Computed values

In2Al3AsP4 (R3m) was studied in PET-MAD-S 1.6 (machine-learned potential), where its elastic constant C44 equals 33.09 GPa, its Poisson's ratio (Hill) equals 0.277, its Vickers hardness H_V from an empirical formula equals 5.595 GPa, its polycrystalline P-wave velocity equals 5.711 km/s, its transverse sound velocity v_t of the polycrystalline aggregate equals 3.174 km/s and its Debye characteristic temperature from elastic data equals 370.1 K.

Within WC, Zr substituting for Ca in CaMgNiGe2 (I-4m2, No. 119) (substituted fraction x = 1/5) (remark: doubtful: it includes the strain energy of another functional's geometry) is found to have a substitutional energy of 0.36 eV.

TlRuH2F8 (C2/m, No. 12) was studied in r2SCAN+rVV10, where its H–F nearest-neighbor distance equals 0.95 Å, its Ru–F nearest-neighbor distance equals 1.87 Å and its Tl–F nearest-neighbor distance equals 2.81 Å.

Within r2SCANh, europium(II,III) sulfide (Eu3S4) (I-43d, No. 220) is found to have an E_f of -2.15 eV per atom.

Within r2SCAN+rVV10, K4Tm3ScSe8 (R-3m, No. 166) is found to have a Sc–Se nearest-neighbor distance of 2.76 Å, a Tm–Se nearest-neighbor distance of 2.82 Å and a K–Se nearest-neighbor distance of 3.23 Å.

Within DFT-r2SCAN, Y3Pd2Cu (P21/m, No. 11) is found to have a zz component of the Cu electric-field-gradient tensor in its principal axis system of -4.29 ×10²¹ V/m², a η of the EFG at Cu of 0.47, a magnitude of C_Q(Cu) of 22.8 MHz and a highest Cu NQR frequency of 11.8 MHz.

Within r2SCAN+U, Li3FeAl2O6 (C2/m) is found to have an average volume of lithium atoms by Bader partitioning of 2.9 Å3, an average volume of iron atoms by Bader partitioning of 7.2 Å3, an average volume of aluminum atoms by Bader partitioning of 3.1 Å3 and an average volume of oxygen atoms by Bader partitioning of 13.1 Å3.

La2Rh4CoBi3 (P-4m2, No. 115) was studied in MACE-MPA-0 (machine-learned potential), where its cell volume per atom equals 22.2 Å³/atom.

Sc5MnIr6 (Immm, No. 71) was studied in DFT-r2SCAN, where its magnetization equals 0.27 T and its spin polarization at E_F equals 41 %.

YZr3N4 (Pm-3m) was studied in DFT-r2SCAN, where its zz component of the Y electric-field-gradient tensor in its principal axis system equals 0.00 ×10²¹ V/m², its zz component of the Zr electric-field-gradient tensor in its principal axis system equals 0.39 ×10²¹ V/m², its η of the EFG at Zr equals 0.00, its magnitude of C_Q(Zr) equals 1.65 MHz and its highest Zr NQR frequency equals 0.494 MHz.

PbSbO(PO4) (P-1) was studied in DFT-r2SCAN, where its zz component of the P electric-field-gradient tensor in its principal axis system equals -0.59 ×10²¹ V/m² and its η of the EFG at P equals 0.87.

Within DFT-r2SCAN, CaLaNi10 (Pmmm, No. 47) is found to have a magnetic moment on the calcium atom of -0.05 μ_B and a magnetic moment on the lanthanum atom of -0.09 μ_B.